Simulation summary

We ran r2SCAN on CaTa2Ru3 (P4/mmm) and found that its Fermi-level density of states is 0.28 per eV per atom. When calcium gallium aluminum selenide (CaGaAlSe4) (Ama2) is calculated with r2SCAN+rVV10, the volume per atom is 24.9 Å³ per atom. We ran r2SCAN + spin-orbit coupling on holes in Bi3AsSe3 (P21/m) (remark: The undoped crystal's own electrons and holes change the coefficient by 10 μV/K or more up to 10¹⁹ per cm³ at 300 K, up to 10²⁰ at 600 K and up to 10²⁰ at 900 K, and the second set's often at heavier doping and lower temperature too. Those values, of which some even have their sign reversed, hang on the gap, and on giving electrons and holes the same relaxation time. r2SCAN usually makes a gap too narrow. HSE06 gives these bands a gap of 0.04 eV) and found that its thermopower at 600 K for a doping level of 1e+18 cm⁻³ is -30 uV/K, its thermopower at 600 K for a doping level of 1e+19 cm⁻³ is 27 uV/K, its thermopower at 600 K for a doping level of 1e+20 cm⁻³ is 146 uV/K and its thermopower at 600 K for a doping level of 1e+21 cm⁻³ is 86 uV/K. When tantalum nitride (TaN) (P6_3/mmc) is calculated with PBEsol, the electronic density of states near the Fermi level (within about 0.2 eV) is 0.466 states/eV per atom. When BaVSi2O7 (I4/m) is calculated with r2SCAN+U, the V–O nearest-neighbor distance is 1.60 Å, the Si–O nearest-neighbor distance is 1.61 Å and the Ba–O nearest-neighbor distance is 2.77 Å. When barium nickel silicide (BaNi3Si) (P4/nmm) (lattice parameters set to BaAu3Si values) is calculated with r2SCAN, the elastic tensor component C44 is 24.14 GPa and the largest atomic spin magnetic moment is 0.802 Bohr magnetons. When the Nb-Mg-Ag compound Nb6Mg3Ag (Amm2) is calculated with r2SCAN+SOC, the enthalpy of formation is 0.13 eV per atom. We ran r2SCAN on the Zn-Sn compound ZnSn4 (I4/mmm) (remark: metallic, and in good metals electrons carry most of the heat) and found that its B/G ratio is 5.50, its compressional wave velocity is 3.11 km s⁻¹, its shear wave velocity is 1.19 km s⁻¹, its vm is 1.35 km s⁻¹, its ΘD is 135 K and its minimum lattice thermal conductivity is 0.34 W m-1 K-1.